Calculated properties

Q: What does r2SCAN give for Sc6NiCu5 (No. 65)?
A: The real part of the dielectric function at 633 nm is -2.3 and the imaginary part of the dielectric constant at a wavelength of 633 nm is 6.6.

Q: What does r2SCAN+U+rVV10 give for NaTl3MnCl6 (No. 167)?
A: The size of the spin moment per manganese atom with spin-orbit interaction included is 4.49 Bohr magnetons.

Task: estimate the r2SCAN shifted to the HSE06 gap result for NaRaY(BO3)2 (No. 148).
Answer: long-wavelength index of refraction 1.70, electronic contribution to the dielectric constant 2.89, refractive index n (λ = 589 nm) 1.72, Δn(λ → ∞) 0.047, 589 nm birefringence 0.049 and Abbe value 56

Q: What does r2SCAN+U give for Cr5O12 (No. 60)?
A: The shear modulus G is 50.5 GPa, the Young's modulus E is 122 GPa, the Poisson coefficient is 0.20, the D_calc is 3.71 g/cc, the bulk modulus is 67.4 GPa and the universal anisotropy index A^U is 0.11.

Q: What does PET-OMAD-S (machine-learned potential) give for MgB2C2 (No. 140)?
A: The lowest optical phonon frequency at Γ (imaginary shown as negative) is -148.2 1/cm.

Task: estimate the r2SCAN result for Hf4NiPt3 (Pmm2).
Answer: E_form -1.03 eV per atom

Q: What does SCAN+rVV10 give for CaHfCl6 (No. 148)?
A: The E_form is -2.38 eV per atom.

Task: estimate the r2SCAN result for perovskite LaPdO3.
Answer: incompressibility 174 GPa

Task: estimate the r2SCAN result for CaBiRuO6 (No. 163) (300 K).
Answer: median group velocity of heat-carrying phonons along the direction of lowest thermal conductivity 1.5 km/s and median lifetime of heat-carrying phonons along the direction of lowest thermal conductivity 17 ps

Task: estimate the r2SCAN with spin–orbit coupling result for mobile electrons in Sr2MgBiSb (No. 36) (remark: The undoped crystal's own electrons and holes change the coefficient by 10 μV/K or more up to 10¹⁸ per cm³ at 900 K, and the second set's often at heavier doping and lower temperature too. Those values hang on the gap, and on giving electrons and holes the same relaxation time. r2SCAN usually makes a gap too narrow. HSE06 gives these bands a gap of 0.88 eV).
Answer: peak τ-scaled power factor σS²/τ at 300 K 4.5 ×10¹⁰ W/(m K² s), peak τ-scaled power factor σS²/τ at 600 K 13 ×10¹⁰ W/(m K² s) and peak τ-scaled power factor σS²/τ at 900 K 23 ×10¹⁰ W/(m K² s)

Task: estimate the r2SCAN result for Ta2Al3Co3 (No. 21) (remark: doubtful).
Answer: D_calc 9.234 g/cc, mean NN distance 2.615 Å, unit cell dimension a 5.318 Å, unit-cell parameter b 7.882 Å, c 5.316 Å and mean Al–neighbor distance (12 nearest neighbors) 2.708 Å

Q: What does PBEsol give for ZrTiPt (No. 129) (remark: without LO-TO splitting)?
A: The maximum zone-center phonon frequency (no LO-TO splitting) is 299 1/cm.

Q: What does r2SCAN give for the (001) facet of LaSiP3 (No. 14) (terminated by P over Si)?
A: The surface energy per unit area is 0.97 J/m².

Q: What does r2SCAN+rVV10 give for La2SnSe (I41/amd)?
A: The La 5d partial density of states at the Fermi level per eV per La atom is 0.21, the La 4f partial density of states at the Fermi level per eV per La atom is 0.045, the Sn 5s partial density of states at the Fermi level per eV per Sn atom is 0.001, the Sn 5p partial density of states at the Fermi level per eV per Sn atom is 0.31 and the Se 4p partial density of states at the Fermi level per eV per Se atom is 0.030.

Q: What does HSE06 give for BaLaCuTe3 (No. 63)?
A: The calculated energy gap is 1.36 eV.

Q: What does r2SCAN give for ordered La2AgIn0.5Al0.5 (No. 166)?
A: The number of electrons in occupied 5s states per In atom is 1.2, the EF-referenced center of mass of the occupied In 5s partial DOS is -5.30 eV, the number of electrons in occupied 5p states per In atom is 2.3, the EF-referenced center of mass of the occupied In 5p partial DOS is -1.20 eV, the number of electrons in occupied 3p states per Al atom is 2.2 and the EF-referenced center of mass of the occupied Al 3p partial DOS is -1.14 eV.